{"formula": "BaYb2CuO5", "sg": "Pnma", "xc": "DFT-PBE", "magnetic moment per formula unit [μB]": 1.00}
{"formula": "Sr3Fe2O6 (strontium iron oxide)", "sg": "Imm2", "xc": "r2SCAN+U", "remark": "the magnetic order is undecided", "net moment [μB/formula unit]": 8.00}
{"formula": "Pb4MnSe4Te", "sg": "I-4", "xc": "DFT-HSE06", "remark": "another spin order may be lower", "net magnetic moment [μB per formula unit]": 5.0}
{"formula": "Mn2HfSnO6", "sg": "R3", "xc": "PBE+U", "magnetic moment per formula unit [μB]": 0.00}
{"formula": "PbMn2I6 (lead manganese iodide)", "sg": "C2/m", "xc": "DFT (LDA)", "remark": "other calculations of this phase find no net moment", "total magnetic moment [μB/formula unit]": 10.00}
{"formula": "LiLuS2 (lithium lutetium sulfide)", "sg": "R-3m", "xc": "DFT-r2SCAN", "total spin moment [μB/formula unit]": 0.00}
{"formula": "MnSe (manganese selenide)", "sg": "P6_3/mmc", "xc": "DFT-r2SCAN", "remark": "not the ground state", "total spin moment per formula unit [μB]": 4.44}
{"formula": "L12 Pt3Mn", "sg": "Pm-3m", "xc": "RPBE", "magnetic moment [μB/formula unit]": 4.34}
{"formula": "In2TiAlSbAs3", "sg": "Cm", "xc": "DFT-PBEsol", "remark": "another spin order may be lower", "net moment [μB/formula unit]": 1.00}
{"formula": "Ba3YN3 (barium yttrium nitride)", "sg": "C2/m", "xc": "DFT-r2SCAN", "remark": "the magnetic order is undecided", "total magnetic moment [μB per formula unit]": 0.09}
{"formula": "Tl6UO12 (thallium uranium oxide)", "sg": "R-3", "xc": "DFT-r2SCAN", "total magnetic moment [μB/formula unit]": 0.00}
{"formula": "CaBiI2", "sg": "R-3m", "xc": "rev-vdW-DF2", "magnetic moment per formula unit [μB]": 0.00}